Within r2SCAN+rVV10, Rb2ScPuTe4 (P2/m, #10) is found to have an energy above the convex hull of 12 meV atom⁻¹, a cohesion energy of 3.90 eV per atom, a D_calc of 5.57 g cm⁻³ and a formation energy with SOC of -1.435 eV per atom.

RbInCl2F2 (P4/mmm, #123) was studied in r2SCAN+rVV10, where its energy above the convex hull equals 19 meV atom⁻¹, its cohesion energy equals 3.70 eV per atom and its D_calc equals 3.58 g cm⁻³.

ZnRhF6 (P-31c, #163) was studied in r2SCAN meta-GGA, where its energy above the convex hull equals 6 meV atom⁻¹, its cohesion energy equals 3.56 eV per atom and its D_calc equals 4.87 g cm⁻³.

Tl3(SeO4)F (P-43m, #215) was studied in r2SCAN meta-GGA, where its energy above the convex hull equals 30 meV atom⁻¹, its cohesion energy equals 3.43 eV per atom, its D_calc equals 6.99 g cm⁻³ and its formation energy with SOC equals -1.033 eV per atom.